Q: What does r2SCAN+rVV10 give for KFeSeS (space group C2, monoclinic)?
A: The K 3p electron count per atom (filled states) is 6.0, the potassium 3p band centre (filled states only, valence band top at zero) is -13.70 eV, the Fe 3d electron count per atom (filled states) is 6.3, the iron 3d band centre (filled states only, valence band top at zero) is -3.67 eV, the Se 4p electron count per atom (filled states) is 4.9 and the selenium 4p band centre (filled states only, valence band top at zero) is -2.33 eV.

Task: estimate the r2SCAN result for strontium copper zinc fluoride (SrCuZn2F8) (space group Cmmm, orthorhombic).
Answer: hole effective mass along the b axis 1.5 m0 and hole effective mass along a 34 m0

Task: estimate the HSE06 result for strontium zinc aluminum germanide (SrZn2AlGe) (space group I4mm, tetragonal).
Answer: stiffness matrix element C33 128.4 GPa, stiffness matrix element C44 54.25 GPa, Poisson's ratio (Voigt–Reuss–Hill average) 0.175, longitudinal acoustic velocity (polycrystalline average) 4.864 km s⁻¹, polycrystalline transverse sound velocity 3.052 km s⁻¹ and Debye characteristic temperature from elastic data 364.1 K

Q: What does r2SCAN+rVV10 give for CdSe(110) (F-43m) grown on ZnTe(110) (F-43m)?
A: The valence-band offset (CdSe minus ZnTe) is -0.84 eV.
Measurements on the interface of ZnTe with CdSe find a valence band offset of 0.7 eV (ZnTe's edge is the higher, derived from conduction offset and gaps).

Q: What does r2SCAN give for TiIr2Cu (space group P4/mmm)?
A: The ⟨ε_2^inter⟩ (800–2500 nm) is 34.

Task: estimate the r2SCAN+U+rVV10 result for HfVCl6 (space group P-31c).
Answer: hole effective mass m_h* in the (001) plane 25 m0

Task: estimate the r2SCAN result for intermetallic La2Au2Zn15 (space group R-3m, rhombohedral).
Answer: EFG V_zz (La) -2.94 ×10²¹ V/m², lanthanum electric field gradient (EFG) asymmetry parameter 0.00, magnitude of e²qQ/h at the La site 14.6 MHz and highest NQR transition frequency for La 3.14 MHz

Task: estimate the r2SCAN result for a random alloy of Pt0.508Cu0.492 (space group Fm-3m, cubic).
Answer: average Cu–Cu nearest-neighbor distance 2.65 Å, average nearest-neighbor distance d(Cu–Pt) 2.67 Å and average Pt–Pt nearest-neighbor distance 2.73 Å

Q: What does optPBE-vdW give for intermetallic LaRu2 (space group Fd-3m, cubic) (on the lattice of LaCo2) (remark: without LO-TO splitting)?
A: The highest-frequency Γ mode without LO–TO splitting is 336 cm⁻¹.

Q: What does r2SCAN give for intermetallic Y2Cu16Zn (space group R3m, rhombohedral)?
A: The mean net atomic charge of Y from Bader analysis is 1.77 e, the mean net atomic charge of Cu from Bader analysis is -0.23 e and the mean net atomic charge of Zn from Bader analysis is 0.17 e.

Task: estimate the PBEsol result for Hg2Zn3S2Te3 (space group R3m, rhombohedral) (-3% uniaxial strain along [1-100]).
Answer: mean atomic volume 27 Å³/atom

Q: What does r2SCAN give for Ag2CdGeS4 (space group I-42m, tetragonal)?
A: The maximum squared thickness-shear coupling factor is 5.3 %, the highest e_31,f under substrate clamping is 0.38 C/m2 and the max. energy harvesting FoM is 1.6 GPa.

Task: estimate the r2SCAN result for intermetallic Ti2TaW6 (space group C2/m, monoclinic).
Answer: mean net atomic charge of Ti from Bader analysis 1.22 e, mean net atomic charge of Ta from Bader analysis 0.47 e and mean net atomic charge of W from Bader analysis -0.49 e

Q: What does r2SCAN give for the 193Ir Mössbauer spectrum of intermetallic La2IrAu3Ga4 (space group P-4m2, tetragonal)?
A: The Ir Mössbauer shift δ (w.r.t. Ir metal) is -0.01 mm/s.

Task: estimate the RPBE result for the (0001) Hf2PSe2 surface (space group R-3m, rhombohedral).
Answer: DFT-RPBE adsorption energy E_ads of H 1.19 eV

Q: What does HSE06 give for intermetallic Ti3Fe2Ga (space group P4/mmm, tetragonal)?
A: The computed E_g is 0.0 eV.